Calculations on Yb3PbO (space group Pm-3m) with r²SCAN yield a plasma frequency of 1.06 eV, a rms Fermi velocity of 2.26 ×10⁵ m/s and a resistivity times mean free path of 132 ×10⁻¹⁶ Ω m². With r²SCAN, we obtain for Co2AuS4 (space group Fd-3m, #227) a formation energy of -0.38 eV per atom. With r²SCAN, we obtain for Pr7Co6Al7 (space group P4/mbm, #127) a formation energy of -0.28 eV per atom. Calculations on Y6PTe3S2 (space group C2/m, #12) with r2SCAN+rVV10 yield a nearest neighbours (Y–P) of 2.73 Å, a nearest neighbours (Y–S) of 2.77 Å and a nearest neighbours (Y–Te) of 3.11 Å. Calculations on Ca3YAu4 (space group Im-3m, #229) with r²SCAN yield a plasma frequency of 6.07 eV, a rms Fermi velocity of 7.20 ×10⁵ m/s and a resistivity times mean free path of 10.2 ×10⁻¹⁶ Ω m². With r2SCAN+SOC, we obtain for electron transport in cotunnite-type calcium hydride a highest power factor over relaxation time (300 K) of 15 ×10¹⁰ W/(m K² s), a highest power factor over relaxation time (600 K) of 40 ×10¹⁰ W/(m K² s) and a highest power factor over relaxation time (900 K) of 68 ×10¹⁰ W/(m K² s). With r²SCAN, we obtain for Na3Ca3InP4 (space group P63mc, #186) (remark: signs depend on the cell's orientation) an electrons' part of the Pockels coefficient (r13) of 1.57 pm/V, an electrons' part of the Pockels coefficient (r51) of 1.42 pm/V and an electrons' part of the Pockels coefficient (r33) of -0.64 pm/V. With r2SCAN+U, we obtain for Cs4Fe2O5 (space group C2/c, #15) a bulk over shear modulus of 2.59, a longitudinal sound speed of 3.33 km/s, a transverse sound speed of 1.68 km/s, a mean sound speed of 1.89 km/s, a Debye temperature of 199 K and a minimum lattice thermal conductivity of 0.47 W/(m K). With r²SCAN, we obtain for RhCo3Ag3Cu (space group P-4m2, #115) (remark: doubtful: it relaxed to a cell whose proportions differ from the given one's by over 8%) a formation energy of 0.30 eV per atom. Calculations on tin(IV) fluoride (SnF4) (space group C2/c, #15) with HSE06+BSE yield a refractive index at 589 nm with excitons of 1.683. With PBE0, we obtain for S on O's site next to a vacancy of O in monoclinic HfO2 (space group P21/c) (remark: a level of S_O–v_O may be missing) a transition level above valence band (+4/+2) of 1.97 eV, a transition level above valence band (+2/+1) of 4.67 eV, a transition level above valence band (+1/0) of 4.81 eV and a transition level above valence band (0/-2) of 5.76 eV. Calculations on Si(110) contacted by Li with r²SCAN yield an interface energy of -0.495 J/m². Calculations on Ti5Zn2 (space group C2/m, #12) with PBEsol yield a density of states within about 0.2 eV of the Fermi level of 1.183 states/eV per atom. With HSE06, we obtain for CuGa3P2S2 (space group Pm, #6) (carriers: electrons) an electron mass in HSE06, in the lightest direction of 0.19 mₑ, an electron mass in HSE06, in the heaviest direction of 0.30 mₑ, an assured density-of-states mass of the electrons in HSE06 of 0.22 mₑ, a complexity factor of the electrons in HSE06 of 1, an assured complexity factor of the electrons in HSE06 of 1 and a least vertical distance from the electrons' band to the next, near its edge, in HSE06 of 0.96 eV. With PBEsol, we obtain for Zn substituting for Co (site 1 of 4) in Fe3Co7 (space group P-6m2) (4.76% Zn) a density of states within about 0.4 eV of the Fermi level of 1.357 states/eV per atom, a spin polarisation near the Fermi level of -12.89 %, a net spin moment of the cell of 47.94 μB and a largest spin moment on one atom of 2.076 μB. With r²SCAN, we obtain for LaBi3Ti3O12 (space group Pc, #7) a bulk over shear modulus of 1.51, a longitudinal sound speed of 4.79 km/s, a transverse sound speed of 2.84 km/s, a mean sound speed of 3.14 km/s, a Debye temperature of 400 K and a minimum lattice thermal conductivity of 1.1 W/(m K). With r²SCAN, we obtain for MgPd3Sb2 (space group C2/m) a resistivity times mean free path along worst axis of 32.9 ×10⁻¹⁶ Ω m². With revPBE0, we obtain for PS3F (space group Pc, #7) ((100) plane strained biaxially by +2.4%) a computed band gap of 4.14 eV. With r²SCAN, we obtain for Ti3Mn2Rh (space group P4/mmm, #123) a magnetic moment of 0.11 μB per atom. With PBEsol, we obtain for Ta2VN3 (space group Amm2, #38) a lowest optical phonon at the zone centre (negative if imaginary) of 147.9 cm⁻¹. With r²SCAN, we obtain for Cs4Bi3O2F15 (space group Pmm2, #25) a magnetic moment of 0.00 μB per atom. Calculations on MgZnSi2As4(110) (space group I-4, #82) (outermost layer As, subsurface ZnSi and, on the other side, outermost layer MgSiAs2, subsurface As) with r²SCAN yield a mean surface energy of 0.73 J/m², an empty surface states below conduction bottom of 0.64 eV and a mean tensile surface stress averaged over directions of 0.9 N/m. Calculations on a neutral Rh vacancy (site 1 of 4) in Y3Rh8Ga (space group Cm, #8) (vs. pure elements, 36 atoms/cell) with SG4 (remark: doubtful: it includes the strain energy of another functional's geometry) yield a formation energy of 1.46 eV. Calculations on La2MgSiO6 (space group R-3, #148) with HSE06 yield a computed band gap of 5.41 eV. With HSE06, we obtain for a Cd vacancy in zinc-blende cadmium selenide (space group F-43m, #216) (remark: further charges may be stable) a transition level above valence band (+2/-1) of 0.68 eV, a transition level below conduction band (+2/-1) of 0.85 eV, a transition level above valence band (-1/-2) of 0.69 eV and a transition level below conduction band (-1/-2) of 0.83 eV. With r2SCAN shifted to the HSE06 gap+SOC, we obtain for Bi3InS6 (space group Cmc21, #36) a computed onset above band gap of 0.06 eV, an onset of direct absorption at 10 per μm of 1.90 eV, a direct absorption at 589 nm of 20 per μm and an efficiency of an ideal solar cell 0.5 μm thick by direct absorption of 28.8 %. Calculations on In2SiS3 (space group P-1) with HSE06+SOC yield a undoped conductivity over relaxation time (600 K) of 0.00040 ×10¹⁸ per Ω m s and a undoped conductivity over relaxation time (900 K) of 0.018 ×10¹⁸ per Ω m s. With r2SCAN+U, we obtain for Ba2CrNbO6 (space group P63/mmc, #194) an elastic constant (C11) of 272 GPa, an elastic constant (C12) of 84.8 GPa, an elastic constant (C13) of 85.6 GPa, an elastic constant (C33) of 287 GPa and an elastic constant (C44) of 86.1 GPa. With MACE-MPA-0 (machine-learned potential), we obtain for Z-phase TaCrN (space group P4/nmm, #129) a volume of 11.2 Å³ per atom. Calculations on La6Fe2Au (space group Immm, #71) with r²SCAN yield a magnetic moment of 0.00 μB per atom. Calculations on calcite calcium carbonate with MS2 yield a computed least direct gap of 5.84 eV. Calculations on Zr6PtIn2 (space group P-62m, #189) with r²SCAN yield a plasma frequency of 2.24 eV, a rms Fermi velocity of 2.21 ×10⁵ m/s, a resistivity times mean free path of 24.0 ×10⁻¹⁶ Ω m², a lowest plasma frequency of 1.68 eV, a highest plasma frequency of 3.07 eV and a resistivity times mean free path along best axis of 14.9 ×10⁻¹⁶ Ω m².